First-principles data

tetragonal CaCu4P2 [P4_2/mnm, No. 136] | r²SCAN | electric field gradient (EFG) Vzz at calcium nuclei -1.47 ×10²¹ V/m² | asymmetry parameter of the electric field gradient at Ca 0.06 | magnitude of e²qQ/h at the Ca site 1.45 MHz | highest nuclear quadrupole resonance frequency of calcium 0.310 MHz | electric field gradient (EFG) Vzz at copper nuclei 1.59 ×10²¹ V/m² | asymmetry parameter of the electric field gradient at Cu 0.37
monoclinic TaP2NCl12 [C2/c, No. 15] | r2SCAN+rVV10 | electric field gradient (EFG) Vzz at nitrogen nuclei 6.69 ×10²¹ V/m² | asymmetry parameter of the electric field gradient at N 0.17 | magnitude of e²qQ/h at the N site 3.31 MHz | highest nuclear quadrupole resonance frequency of nitrogen 2.62 MHz
triclinic NaMnBr5 [P-1, No. 2] | r2SCAN+U+rVV10 | electric field gradient (EFG) Vzz at sodium nuclei 0.23 ×10²¹ V/m² | asymmetry parameter of the electric field gradient at Na 0.65 | magnitude of e²qQ/h at the Na site 0.570 MHz | highest nuclear quadrupole resonance frequency of sodium 0.304 MHz
tetragonal CaRu2GaP [I4mm, No. 107] | r²SCAN | electric field gradient (EFG) Vzz at phosphorus nuclei 3.52 ×10²¹ V/m² | asymmetry parameter of the electric field gradient at P 0.00
Sc5TiZn4 [P4/mmm] | r²SCAN | electric field gradient (EFG) Vzz at titanium nuclei -0.27 ×10²¹ V/m² | asymmetry parameter of the electric field gradient at Ti 0.00 | magnitude of e²qQ/h at the Ti site 1.62 MHz | highest nuclear quadrupole resonance frequency of titanium 0.347 MHz
monoclinic Ba2Mg6In [C2/m, No. 12] | r²SCAN | electric field gradient (EFG) Vzz at barium nuclei -3.57 ×10²¹ V/m² | asymmetry parameter of the electric field gradient at Ba 0.93 | magnitude of e²qQ/h at the Ba site 20.4 MHz | highest nuclear quadrupole resonance frequency of barium 11.6 MHz | electric field gradient (EFG) Vzz at indium nuclei -8.65 ×10²¹ V/m² | asymmetry parameter of the electric field gradient at In 0.56
tetragonal SrRhSn3 [I4mm, No. 107] | r²SCAN | electric field gradient (EFG) Vzz at strontium nuclei 1.13 ×10²¹ V/m² | asymmetry parameter of the electric field gradient at Sr 0.00 | magnitude of e²qQ/h at the Sr site 8.33 MHz | highest nuclear quadrupole resonance frequency of strontium 1.39 MHz | electric field gradient (EFG) Vzz at rhodium nuclei -0.45 ×10²¹ V/m² | asymmetry parameter of the electric field gradient at Rh 0.00
K4CuV5O15Cl [P4] | r2SCAN+U | electric field gradient (EFG) Vzz at potassium nuclei -1.31 ×10²¹ V/m² | asymmetry parameter of the electric field gradient at K 0.88 | magnitude of e²qQ/h at the K site 1.91 MHz | highest nuclear quadrupole resonance frequency of potassium 1.07 MHz | electric field gradient (EFG) Vzz at copper nuclei -21.4 ×10²¹ V/m² | asymmetry parameter of the electric field gradient at Cu 0.00
hexagonal FeMoN2 [P6_3/mmc, No. 194] | r²SCAN | electric field gradient (EFG) Vzz at iron nuclei -1.79 ×10²¹ V/m² | asymmetry parameter of the electric field gradient at Fe 0.00 | electric field gradient (EFG) Vzz at molybdenum nuclei -2.94 ×10²¹ V/m² | asymmetry parameter of the electric field gradient at Mo 0.00 | magnitude of e²qQ/h at the Mo site 1.56 MHz | highest nuclear quadrupole resonance frequency of molybdenum 0.469 MHz
orthorhombic Sr2LaInSe5 [Cmc2_1, No. 36] | r2SCAN+rVV10 | electric field gradient (EFG) Vzz at lanthanum nuclei -1.96 ×10²¹ V/m² | asymmetry parameter of the electric field gradient at La 0.62 | magnitude of e²qQ/h at the La site 9.77 MHz | highest nuclear quadrupole resonance frequency of lanthanum 2.01 MHz | electric field gradient (EFG) Vzz at indium nuclei 11.2 ×10²¹ V/m² | asymmetry parameter of the electric field gradient at In 0.80
monoclinic La3NiAg [C2/m, No. 12] | r²SCAN | electric field gradient (EFG) Vzz at nickel nuclei 9.17 ×10²¹ V/m² | asymmetry parameter of the electric field gradient at Ni 0.90 | magnitude of e²qQ/h at the Ni site 35.9 MHz | highest nuclear quadrupole resonance frequency of nickel 20.3 MHz | electric field gradient (EFG) Vzz at silver nuclei -5.16 ×10²¹ V/m² | asymmetry parameter of the electric field gradient at Ag 0.86
tetragonal La8CoRh5 [I-4, No. 82] | r²SCAN | electric field gradient (EFG) Vzz at cobalt nuclei -8.11 ×10²¹ V/m² | asymmetry parameter of the electric field gradient at Co 0.00 | magnitude of e²qQ/h at the Co site 82.3 MHz | highest nuclear quadrupole resonance frequency of cobalt 17.6 MHz
Ba2Mg4AlGe3 [P-4m2] | r²SCAN | electric field gradient (EFG) Vzz at barium nuclei 4.44 ×10²¹ V/m² | asymmetry parameter of the electric field gradient at Ba 0.71 | magnitude of e²qQ/h at the Ba site 25.4 MHz | highest nuclear quadrupole resonance frequency of barium 13.7 MHz | electric field gradient (EFG) Vzz at aluminum nuclei -4.64 ×10²¹ V/m² | asymmetry parameter of the electric field gradient at Al 0.00
monoclinic Na5TcO6 [C2/m, No. 12] | r²SCAN | electric field gradient (EFG) Vzz at technetium nuclei -3.71 ×10²¹ V/m² | asymmetry parameter of the electric field gradient at Tc 0.25 | magnitude of e²qQ/h at the Tc site 11.6 MHz | highest nuclear quadrupole resonance frequency of technetium 1.92 MHz
AgAsF6 [P-31c] | r²SCAN | electric field gradient (EFG) Vzz at fluorine nuclei 19.8 ×10²¹ V/m² | asymmetry parameter of the electric field gradient at F 0.10
hexagonal W2MoTe2S4 [P-6m2, No. 187] | r2SCAN+rVV10 | electric field gradient (EFG) Vzz at tungsten nuclei -19.5 ×10²¹ V/m² | asymmetry parameter of the electric field gradient at W 0.00 | electric field gradient (EFG) Vzz at molybdenum nuclei -0.75 ×10²¹ V/m² | asymmetry parameter of the electric field gradient at Mo 0.00 | magnitude of e²qQ/h at the Mo site 0.401 MHz | highest nuclear quadrupole resonance frequency of molybdenum 0.120 MHz
tetragonal EuPdCuP2 [I-4m2, No. 119] | r²SCAN | electric field gradient (EFG) Vzz at europium nuclei -1.76 ×10²¹ V/m² | asymmetry parameter of the electric field gradient at Eu 0.00 | magnitude of e²qQ/h at the Eu site 38.4 MHz | highest nuclear quadrupole resonance frequency of europium 11.5 MHz | electric field gradient (EFG) Vzz at copper nuclei 0.31 ×10²¹ V/m² | asymmetry parameter of the electric field gradient at Cu 0.00
tetragonal YIn2Bi [P4/mmm, No. 123] | r2SCAN+rVV10 | electric field gradient (EFG) Vzz at bismuth nuclei 43.9 ×10²¹ V/m² | asymmetry parameter of the electric field gradient at Bi 0.00 | magnitude of e²qQ/h at the Bi site 448 MHz | highest nuclear quadrupole resonance frequency of bismuth 74.7 MHz
monoclinic MgSnF4 [C2, No. 5] | r2SCAN+rVV10 | electric field gradient (EFG) Vzz at tin nuclei -21.8 ×10²¹ V/m² | asymmetry parameter of the electric field gradient at Sn 0.47
monoclinic EuSn(PO4)2 [C2/m, No. 12] | r²SCAN | electric field gradient (EFG) Vzz at phosphorus nuclei -3.13 ×10²¹ V/m² | asymmetry parameter of the electric field gradient at P 0.01
monoclinic CaIrZnIn [C2/m, No. 12] | r²SCAN | electric field gradient (EFG) Vzz at calcium nuclei -3.63 ×10²¹ V/m² | asymmetry parameter of the electric field gradient at Ca 0.87 | magnitude of e²qQ/h at the Ca site 3.58 MHz | highest nuclear quadrupole resonance frequency of calcium 0.704 MHz | electric field gradient (EFG) Vzz at zinc nuclei 6.46 ×10²¹ V/m² | asymmetry parameter of the electric field gradient at Zn 0.10
rhombohedral Y2FeAl3 [R-3m, No. 166] | r²SCAN | electric field gradient (EFG) Vzz at yttrium nuclei 4.53 ×10²¹ V/m² | asymmetry parameter of the electric field gradient at Y 0.00 | electric field gradient (EFG) Vzz at iron nuclei -0.37 ×10²¹ V/m² | asymmetry parameter of the electric field gradient at Fe 0.00 | electric field gradient (EFG) Vzz at aluminum nuclei -1.58 ×10²¹ V/m² | asymmetry parameter of the electric field gradient at Al 0.72
K4CrBr6 [C2/c] | r2SCAN+U+rVV10 | electric field gradient (EFG) Vzz at chromium nuclei -8.01 ×10²¹ V/m² | asymmetry parameter of the electric field gradient at Cr 0.09 | magnitude of e²qQ/h at the Cr site 29.0 MHz | highest nuclear quadrupole resonance frequency of chromium 14.5 MHz
tetragonal Li2TiIr2ZnGa2 [P-4m2, No. 115] | r²SCAN | electric field gradient (EFG) Vzz at lithium nuclei 0.01 ×10²¹ V/m² | electric field gradient (EFG) Vzz at titanium nuclei -1.27 ×10²¹ V/m² | asymmetry parameter of the electric field gradient at Ti 0.00 | magnitude of e²qQ/h at the Ti site 7.57 MHz | highest nuclear quadrupole resonance frequency of titanium 1.62 MHz | electric field gradient (EFG) Vzz at zinc nuclei 1.47 ×10²¹ V/m²